compound & symmetry & theory & result \\
\hline
Ga2TeS2 & I41md & r2SCAN+rVV10 & percentage change in lattice constant a for a volume change of 1% 0.32; Δc/c (%) per 1% ΔV/V 0.36 \\
orthorhombic GaSc3O & Cmcm & r²SCAN & percentage change in lattice constant a for a volume change of 1% 0.34; axial strain εb (%) at a volume strain of 1% 0.40; Δc/c (%) per 1% ΔV/V 0.26 \\
orthorhombic CoScB4 & Pbam & r²SCAN & percentage change in lattice constant a for a volume change of 1% 0.29; axial strain εb (%) at a volume strain of 1% 0.28; Δc/c (%) per 1% ΔV/V 0.42 \\
Bi2SbSe3 & P-3m1 & r2SCAN+rVV10 & percentage change in lattice constant a for a volume change of 1% 0.11; Δc/c (%) per 1% ΔV/V 0.79 \\
hexagonal Ag3F4 & P63/m & r²SCAN & percentage change in lattice constant a for a volume change of 1% 0.44; Δc/c (%) per 1% ΔV/V 0.13 \\
tetragonal GaHg2CuSe4 & I-42m & r2SCAN+rVV10 & percentage change in lattice constant a for a volume change of 1% 0.38; Δc/c (%) per 1% ΔV/V 0.25 \\
SrPtSb & P-6m2 & r2SCAN+rVV10 & percentage change in lattice constant a for a volume change of 1% 0.13; Δc/c (%) per 1% ΔV/V 0.74 \\
Ca2PtGe3 & P6/mmm & r²SCAN & percentage change in lattice constant a for a volume change of 1% 0.18; Δc/c (%) per 1% ΔV/V 0.63 \\
orthorhombic indium sulphide & Cmc21 & r2SCAN+rVV10 & percentage change in lattice constant a for a volume change of 1% 0.10; axial strain εb (%) at a volume strain of 1% 0.74; Δc/c (%) per 1% ΔV/V 0.16 \\
orthorhombic CoHoSi2 & Cmcm & r²SCAN & percentage change in lattice constant a for a volume change of 1% 0.44; axial strain εb (%) at a volume strain of 1% 0.25; Δc/c (%) per 1% ΔV/V 0.31 \\
tetragonal Cd4TeSeS2 & I-42m & r2SCAN+rVV10 & percentage change in lattice constant a for a volume change of 1% 0.32; Δc/c (%) per 1% ΔV/V 0.36 \\
orthorhombic ZnTi3N & Cmcm & r²SCAN & percentage change in lattice constant a for a volume change of 1% 0.26; axial strain εb (%) at a volume strain of 1% 0.44; Δc/c (%) per 1% ΔV/V 0.30 \\
hexagonal Pt3Zr5 & P63/mcm & r²SCAN & percentage change in lattice constant a for a volume change of 1% 0.32; Δc/c (%) per 1% ΔV/V 0.36 \\
monoclinic ammonium lithium monofluorophosphate & P21/c & r2SCAN+rVV10 & percentage change in lattice constant a for a volume change of 1% 0.16; axial strain εb (%) at a volume strain of 1% 0.36; Δc/c (%) per 1% ΔV/V 0.47 \\
Hf2Hg & I4/mmm & r²SCAN & percentage change in lattice constant a for a volume change of 1% 0.30; Δc/c (%) per 1% ΔV/V 0.40 \\
tetragonal YB2C2 & P4/mbm & r²SCAN & percentage change in lattice constant a for a volume change of 1% 0.19; Δc/c (%) per 1% ΔV/V 0.63 \\